Task: estimate the r²SCAN result for CN [F$\bar{4}$3m].
Answer: cell volume V (8 atoms) 50.23 Å³

Task: estimate the r²SCAN result for SnGeSeTe [Cm].
Answer: cell volume V 226.2 Å³, number of formula units Z 2 and volume per atom 28.28 Å³

Q: What does DFT-LDA give for GeSb2Te4 [R-3m]?
A: The volume of the unit cell (hexagonal axes) is 603.7 Å³ and the number of atoms in the cell is 21.

Task: estimate the MACE-MPA-0 (machine-learned potential) result for KRbSeBr$_6$ [P4$_2$/mmc].
Answer: cell volume V 633.4 Å³ and number of atoms in the cell 18

Q: What does r²SCAN give for Sr2HfO4 [Pbam]?
A: The unit cell volume (Z = 2) is 207.8 Å³.

Q: What does r²SCAN+rVV10 give for orthorhombic Sr2Si [Pnma]?
A: The volume of the unit cell (Z = 4) is 394.7 Å³.

Task: estimate the DFT-LDA result for Ru2FeAl [Fm-3m] (remark: not the ground state).
Answer: unit-cell volume (16 atoms) 199.8 Å³

Q: What does r²SCAN give for AlInN$_2$ [P$\bar{4}$m2]?
A: The unit-cell volume is 51.17 Å³ and the number of formula units Z is 1.

Q: What does WC give for ScPt$_2$Au [P4/mmm]?
A: The volume of the conventional unit cell (Z = 1) is 64.43 Å³.

Q: What does r²SCAN+rVV10 give for La$_7$C$_3$I$_{10}$ [P$\bar{1}$]?
A: The unit cell volume is 1394 Å³, the number of atoms in the cell is 40 and the volume per atom is 34.86 Å³.

Task: estimate the r²SCAN result for CaAuSi [P$\bar{6}$m2].
Answer: cell volume 64.16 Å³ and number of atoms in the cell 3

Task: estimate the RPBE result for Hf4Ga3Al [Pmmm].
Answer: cell volume V 153.1 Å³ and number of formula units Z 1

Task: estimate the r²SCAN+rVV10 result for Cs$_2$HfI$_6$ [Fm$\bar{3}$m].
Answer: cell volume 1553 Å³ and number of formula units Z 4

Q: What does r²SCAN+rVV10 give for Sr$_2$Rh$_3$AuBi$_4$ [P$\bar{4}$m2]?
A: The volume of the unit cell (Z = 1) is 246.5 Å³.

Q: What does RPBE give for Y$_2$Re$_4$Si$_2$BC [C2/m]?
A: The volume of the conventional unit cell is 324.7 Å³ and the number of atoms in the cell is 20.

Q: What does r²SCAN give for zinc-blende SiGe?
A: The volume of the unit cell is 171.6 Å³, the number of formula units Z is 4 and the volume per atom is 21.46 Å³.